First-principles data

Q: What does HSE06 give for Al substituting for As in BaSbAs [P3m1] (1 in 9) (remark: doubtful: it includes the strain energy of another functional's geometry)?
A: The substitution energy is 0.4 eV.

Task: estimate the r2SCAN+rVV10 result for C16H13Cl2FN2OS [P-1].
Answer: distance to the next valence band 0.08 eV

Task: estimate the r2SCAN+U result for Ta2W2O11 [C2].
Answer: formation energy -2.7 eV/atom

Q: What does r2SCAN give for NaLiCO3 [P-62m]?
A: The nearest neighbours (C–O) is 1.29 Å, the nearest neighbours (Li–O) is 1.91 Å and the nearest neighbours (Na–O) is 2.39 Å.

Task: estimate the r2SCAN with HSE06 band edges result for a missing B atom (v(B)) in cristobalite-type BPO4 [I-4] (growth conditions giving the lowest defect formation energy) (remark: further charges may be stable).
Answer: formation energy with Fermi level in mid gap 2.68 eV

Q: What does HSE06 give for Al2Ga3BP6 [Pmm2] (remark: doubtful: it includes the strain energy of another functional's geometry)?
A: The formation energy is -0.4 eV/atom.

Q: What does r2SCAN+rVV10 give for NaAc2USe6 [R3]?
A: The energy above hull is 111 meV/atom, the cohesive energy is 4.92 eV/atom, the density is 6.37 g/cm³ and the formation energy with spin-orbit coupling is -1.829 eV/atom.

Q: What does r2SCAN give for a (114) slab of Ni5Zn2Al [I4/mmm] (top layer Ni5Zn2Al, then Ni5Zn2Al)?
A: The work function is 4.9 eV.